AlInGaBAs4 [Pm] / r2SCAN+rVV10 / E_mix (ref. In2GaBAs4 and Al2GaBAs4, both Pmm2) 3.575 meV/atom